Simulation summary

With PET-OMat-S (machine-learned potential), we obtain for Nb4MoIr3 [I4/mmm] an atomic volume of 16.6 Å^3/atom.